DFT results

Q: What does r²SCAN+rVV10 give for HgI2 in P-3m1, #164?
A: The magnetic moment is 0.00 μB per formula unit.

Q: What does DFT-r2SCAN give for CoLi4O3 in Cc, #9 (remark: another spin order may be lower)?
A: The total magnetic moment per formula unit is 3.00 μB.